DFT results

Crystal, Space group, Method, Result
Ca₅CdSe₆, "C2/m, no. 12", r2SCAN with spin–orbit coupling, valence-band split-off energy 0.41 eV; valence-band spin-splitting energy 0.00 meV; valence-band spin-splitting constant 0.00 eV Å; spin-splitting energy ΔE (CB) 0.00 meV; conduction-band spin-splitting coefficient α 0.00 eV Å
Ag2Ga2Te3Se, C2, r2SCAN with spin–orbit coupling, valence-band split-off energy 0.57 eV; valence-band spin-splitting energy 26 meV; valence-band spin-splitting constant 0.54 eV Å; spin-splitting energy ΔE (CB) 6 meV; conduction-band spin-splitting coefficient α 0.50 eV Å
BaCuScSe₃, "Cmcm, no. 63", r2SCAN with spin–orbit coupling, valence-band split-off energy 0.23 eV; valence-band spin-splitting energy 0.00 meV; valence-band spin-splitting constant 0.00 eV Å; spin-splitting energy ΔE (CB) 0.00 meV; conduction-band spin-splitting coefficient α 0.00 eV Å
Ag₂HgI₄, "I-4, no. 82", r2SCAN with spin–orbit coupling, valence-band split-off energy 0.72 eV; valence-band spin-splitting energy 0.00 meV; valence-band spin-splitting constant 0.07 eV Å; spin-splitting energy ΔE (CB) 0.00 meV; conduction-band spin-splitting coefficient α 0.14 eV Å
cubic MoF6, Im-3m, r2SCAN with spin–orbit coupling, valence-band split-off energy 0.033 eV; valence-band spin-splitting energy 0.00 meV; valence-band spin-splitting constant 0.00 eV Å; spin-splitting energy ΔE (CB) 0.00 meV; conduction-band spin-splitting coefficient α 0.00 eV Å
Zn₂SnSe₄, "I-4, no. 82", r2SCAN with spin–orbit coupling, valence-band split-off energy 0.37 eV; valence-band spin-splitting energy 0.00 meV; spin-splitting energy ΔE (CB) 0.00 meV; conduction-band spin-splitting coefficient α 0.09 eV Å
Ag2MgSnTe4, I-4, r2SCAN with spin–orbit coupling, valence-band split-off energy 0.63 eV; valence-band spin-splitting energy 2 meV; valence-band spin-splitting constant 0.17 eV Å; spin-splitting energy ΔE (CB) 0.00 meV; conduction-band spin-splitting coefficient α 0.09 eV Å